Computed values

| Compound | Symmetry | Theory | Result |
|---|---|---|---|
| SnGeSSe | Pmc21 | rev-vdW-DF2 | volume of the conventional unit cell 193.3 Å³; number of formula units Z 2 |
| Ag3ScIn2Te6 | C2 | hybrid DFT (HSE06) | cell volume 820.1 Å³; number of atoms in the cell 24 |